Calculated properties

r²SCAN run on Sr5P2O2 [Ima2] finished: magnetic moment = 0.00 μB per atom
r2SCAN+rVV10 run on potassium yttrium neptunium sulfide (K3Y3NpS8) [R-3m, #166] finished: magnetic moment = 0.00 μB per atom